According to r²SCAN+rVV10 with HSE06 band edges, Mo_As in As1 Cs3 S4 (space group Pnma, #62) has an emission linewidth at room temperature for hole capture by the 0 charge state of 0.43 eV.
At the r²SCAN with HSE06 band edges level, V_Si in La5 Li5 N12 Si4 (space group P4̄b2, #117) shows a number of unpaired electrons in the +2 charge state of 0.00, a number of unpaired electrons in the +1 charge state of 1, a number of unpaired electrons in the 0 charge state of 0.00, a number of unpaired electrons in the -1 charge state of 1, a number of unpaired electrons in the -2 charge state of 0.00 and a number of unpaired electrons in the -4 charge state of 0.00.